[HSE06] tetragonal As₂CdK₂Mg (space group P-4m2): calculated bandgap = 1.30 eV